First-principles data

r²SCAN+rVV10 predicts that Al7PSb6 (I-4m2) has a conventional cell volume of 777.8 Å³, a number of atoms in the cell of 28 and a volume per atom of 27.78 Å³.

PET-OMAD-S (machine-learned potential) predicts that ZnSc2In (Cmcm) has a conventional cell volume (16 atoms) of 317.7 Å³.

r2SCAN meta-GGA predicts that CdPb3S3Se (R3m) has a conventional cell volume (hexagonal axes, 24 atoms) of 614.2 Å³.

r²SCAN+rVV10 gives C8H20Br4N2Pb (P21/c) a conventional cell volume (Z = 2) of 823.9 Å³.

EAM (force field) gives Pt5Ag3 (R-3m) a conventional cell volume (hexagonal axes, Z = 3) of 362.8 Å³ and a volume per atom of 15.12 Å³.

SevenNet-0 (machine-learned potential) gives K2NaYCl6 (R-3) a conventional cell volume (hexagonal axes, Z = 3) of 907.8 Å³.

N12 predicts that PdAu (Pmma) has a conventional cell volume of 64.23 Å³ and a number of atoms in the cell of 4.

SevenNet-l3i5 (machine-learned potential) predicts that Nb8Al (Fmmm) has a conventional cell volume of 653.3 Å³ and a number of atoms in the cell of 36.

PET-OMat-S (machine-learned potential) predicts that Ga2AlP2Sb (P3m1) has a conventional cell volume of 141.9 Å³ and a number of atoms in the cell of 6.

r2SCAN meta-GGA gives NbP (I41md) a conventional cell volume of 127.5 Å³ and a number of atoms in the cell of 8.

DFT (PBEsol) predicts that Pb3S2Cl2 (C2/m) has a conventional cell volume (14 atoms) of 433.4 Å³.

HSE06 hybrid DFT gives ordered BaTe0.6S0.2Se0.2 (Cm) a conventional cell volume (20 atoms) of 798.6 Å³.

HSE06 hybrid DFT gives LiCaBN2 (I-4m2) a conventional cell volume (10 atoms) of 161.3 Å³.

HSE06 hybrid DFT predicts that BeCd2SeTe2 (I-4m2) has a conventional cell volume (Z = 2) of 343.0 Å³.

r2SCAN meta-GGA gives Ti4CO3 (Pm-3m) a conventional cell volume (Z = 1) of 78.32 Å³.

rVV10 gives TiPtS2Se2 (P-3m1) a conventional cell volume (6 atoms) of 127.1 Å³.